With r2SCAN, we obtain for Sr5La in Amm2 a smallest strontium–strontium separation d$_{min}$ of 4.06 angstrom and a shortest Sr–La distance of 4.15 angstrom. Calculations on orthorhombic Na$_{2}$Pa$_{2}$Te$_{5}$ in Cmce with r²SCAN+rVV10 yield a shortest Pa–Te distance of 3.12 angstrom and a shortest Na–Te distance of 3.15 angstrom. Calculations on LiAgFeBr5 in C2/c with r²SCAN+U+rVV10 yield a shortest Fe–Br distance of 2.33 angstrom, a shortest Ag–Br distance of 2.58 angstrom and a shortest Li–Br distance of 2.59 angstrom. With r2SCAN, we obtain for monoclinic NaLi$_{2}$Cu$_{2}$O$_{4}$ in C2/m a shortest Cu–O distance of 1.87 angstrom, a shortest Li–O distance of 1.88 angstrom and a shortest Na–O distance of 2.33 angstrom. With r²SCAN+rVV10, we obtain for monoclinic KYCuS$_{3}$ in P2$_{1}$/m a shortest Cu–S distance of 2.27 angstrom, a shortest Y–S distance of 2.71 angstrom and a shortest K–S distance of 3.16 angstrom. Calculations on Fr3Te2Se2 in P-1 with r²SCAN+rVV10 yield a smallest selenium–selenium separation d$_{min}$ of 2.36 angstrom, a smallest tellurium–tellurium separation d$_{min}$ of 2.87 angstrom and a shortest Fr–Se distance of 3.55 angstrom. Calculations on Ti3Ni4As4 in Pm with r2SCAN yield a shortest Ni–As distance of 2.31 angstrom and a shortest Ti–As distance of 2.49 angstrom. With r²SCAN+rVV10, we obtain for rhombohedral BiInTe$_{2}$ in R3m a shortest Bi–Te distance of 3.12 angstrom and a shortest In–Te distance of 3.24 angstrom. Calculations on monoclinic Cd(NH$_{3}$)$_{2}$I$_{2}$ in C2/m with r²SCAN+rVV10 yield a shortest N–H distance of 1.02 angstrom, a shortest Cd–N distance of 2.27 angstrom and a shortest H–I distance of 2.89 angstrom. With r²SCAN+U, we obtain for orthorhombic BaYVO$_{4}$ in Pnma a shortest V–O distance of 1.84 angstrom, a shortest Y–O distance of 2.24 angstrom and a shortest Ba–O distance of 2.72 angstrom. Calculations on monoclinic Y$_{3}$Co in C2/m with r2SCAN yield a shortest Y–Co distance of 2.82 angstrom. With r2SCAN, we obtain for tetragonal MgIn$_{3}$Sn$_{4}$ in P4/mmm a shortest Mg–Sn distance of 3.15 angstrom and a shortest In–Sn distance of 3.31 angstrom. Calculations on monoclinic RbSrMnCl$_{5}$ in C2/c with r²SCAN+U+rVV10 yield a shortest Mn–Cl distance of 2.37 angstrom, a shortest Sr–Cl distance of 2.77 angstrom and a shortest Rb–Cl distance of 3.15 angstrom. Calculations on orthorhombic Mn$_{2}$NiSn$_{3}$ in Cmmm with r2SCAN yield a shortest Ni–Sn distance of 2.71 angstrom, a shortest Mn–Ni distance of 2.72 angstrom and a shortest Mn–Sn distance of 2.72 angstrom. Calculations on orthorhombic MnRu in Pnma with r2SCAN yield a shortest Mn–Ru distance of 2.63 angstrom. Calculations on tetragonal YPt$_{5}$Ge in P4/mmm with r2SCAN yield a shortest Pt–Ge distance of 2.53 angstrom and a shortest Y–Pt distance of 2.86 angstrom. Calculations on tetragonal Cu$_{2}$PSe$_{4}$ in I-42m with r2SCAN yield a shortest P–Se distance of 2.24 angstrom and a shortest Cu–Se distance of 2.38 angstrom. With r2SCAN, we obtain for tetragonal Cu$_{4}$Te$_{5}$O$_{12}$Cl$_{4}$ in P4/n a shortest Te–O distance of 1.88 angstrom, a shortest Cu–O distance of 1.92 angstrom and a shortest Cu–Cl distance of 2.24 angstrom. With r²SCAN+rVV10, we obtain for orthorhombic Cs$_{2}$BeGeTe$_{4}$ in Fddd a shortest Be–Te distance of 2.49 angstrom, a shortest Ge–Te distance of 2.57 angstrom and a shortest Cs–Te distance of 3.92 angstrom. With r2SCAN, we obtain for CaLaAuGe in F-43m a shortest Ca–Au distance of 3.21 angstrom, a shortest Ca–Ge distance of 3.21 angstrom and a shortest La–Au distance of 3.21 angstrom. Calculations on monoclinic HfZr$_{2}$Se$_{4}$ in C2/m with r2SCAN yield a shortest Hf–Se distance of 2.64 angstrom and a shortest Zr–Se distance of 2.69 angstrom. Calculations on monoclinic Na$_{2}$BaSi$_{2}$O$_{6}$ in P2$_{1}$ with r2SCAN yield a shortest Si–O distance of 1.60 angstrom, a shortest Na–O distance of 2.27 angstrom and a shortest Ba–O distance of 2.68 angstrom. Calculations on Na2Ca3NpO6 in C2/m with r2SCAN yield a shortest Np–O distance of 2.25 angstrom, a shortest Ca–O distance of 2.32 angstrom and a shortest Na–O distance of 2.46 angstrom. With r2SCAN, we obtain for Tb2Si2O7 in P-1 a shortest Si–O distance of 1.59 angstrom and a shortest Tb–O distance of 2.20 angstrom.